r2SCAN+rVV10 run on Pb0.733Sc0.267S in Fm-3m, random alloy (remark: The cell didn't keep the structure that is given, since its atoms moved up to 1.2 Å from their sites and it was strained by 10%, so its values are those of a distorted form) finished: mean lengths of the given structures bonds (Pb–S) = 3.13 Å, mean lengths of the given structures bonds (Sc–S) = 2.65 Å
r2SCAN run on GaxMo1−xP (x = 0.625) in F-43m, randomly mixed alloy (remark: The cell didn't keep the structure that is given, since its atoms lie 0.36 Å (rms) from their sites, so its values are those of a distorted form) finished: mean lengths of the given structures bonds (Ga–P) = 2.37 Å, mean lengths of the given structures bonds (Mo–P) = 2.41 Å